Simulation summary

formula  symmetry  case  functional  remark  result
NaScGe2O6  C2/c, No. 15  (110) slab  band alignment in G0W0 (on r2SCAN's bands)  -  surface ionisation energy by G0W0 at the most stable face 9.14 eV; surface electron affinity by G0W0 at the most stable face 2.52 eV
Sn2As2Te5  P-3m1, No. 164  (0001) slab  band alignment in G0W0 (on r2SCAN's bands)  -  surface ionisation energy by G0W0 at the most stable face 5.05 eV; surface electron affinity by G0W0 4.73 eV
Ra2Ba2O(O2)3  P4/nmm  (001) surface  band alignment in G0W0 (on r2SCAN's bands)  from the mean of two faces 0.5 eV apart  surface ionisation energy by G0W0 at the most stable face 4.74 eV; surface electron affinity by G0W0 0.93 eV